First-principles data

1. SrPbBa₂O₄ (P4/mmm): DFT-HSE06 cell volume V 154.3 Å³, number of atoms in the cell 8, volume per atom 19.29 Å³